P63mc CdSe(11-20) on Cmcm BaZnOS(011) by r2SCAN+rVV10 => interfacial work of separation 0.45 J/m2, minimum atom–atom distance between film and substrate 2.23 Å, interface dipole potential 1.31 eV
Os(0001)/TiN(001) (rock salt type) by r2SCAN+rVV10 => interfacial work of separation 2.74 J/m2, W_adh (upper limit 2 × metal surface energy) 2.74 J/m2, Young contact angle θ_Y 104 deg, interface distance d_int 2.28 Å
cubic PtSn₂(111)/hexagonal Hf(0001) interface by r2SCAN+rVV10 => interfacial work of separation 2.80 J/m2, minimum atom–atom distance between film and substrate 2.70 Å, contact potential difference V_CPD -0.33 eV
bcc Li(110)/orthorhombic BaSiN₂(010) interface by r2SCAN+rVV10 (remark: this method failed a lab check: work of separation) => interfacial work of separation 0.567 J/m2
P-3m1 AgScSe2(10-12) on Cmcm CsCuO(110) by r2SCAN+rVV10 => interfacial work of separation 0.266 J/m2, minimum atom–atom distance between film and substrate 3.51 Å, interface dipole potential 2.40 eV
orthorhombic Ru₂Si(010)/chalcopyrite CuBS₂(101) interface by r2SCAN+rVV10 (remark: this method failed a lab check: work of separation) => interfacial work of separation 1.95 J/m2
orthorhombic Rh₂O₃(001)/cubic Sc₂O₃(110) interface by r2SCAN+rVV10 => interfacial work of separation 1.41 J/m2, minimum atom–atom distance between film and substrate 1.99 Å, interface dipole potential 2.13 eV
bcc Ra(110)/hexagonal Ti(101̄1) interface by r2SCAN+rVV10 => interfacial work of separation 1.59 J/m2, minimum atom–atom distance between film and substrate 3.17 Å, contact potential difference V_CPD -1.69 eV
orthorhombic PbZrO₃(001)/cubic SrZrO₃(100) interface by r2SCAN+rVV10 => interfacial work of separation 2.83 J/m2, minimum atom–atom distance between film and substrate 2.07 Å, interface dipole potential 1.50 eV
P41212 TeO2(110) on P-3m1 HfSe2(0001) by r2SCAN+rVV10 => interfacial work of separation 0.21 J/m2, minimum atom–atom distance between film and substrate 3.28 Å, interface dipole potential 0.03 eV
2H-AgAlO₂(101̄0)/chalcopyrite AgGaTe₂(110) interface by r2SCAN+rVV10 => interfacial work of separation 0.55 J/m2, minimum atom–atom distance between film and substrate 1.87 Å, interface dipole potential -0.46 eV
I-42d ZnSnSb2(110) on I-42d AgAlTe2(110) by r2SCAN+rVV10 => interfacial work of separation 1.02 J/m2, d_min across the interface 2.64 Å, interface dipole energy -0.03 eV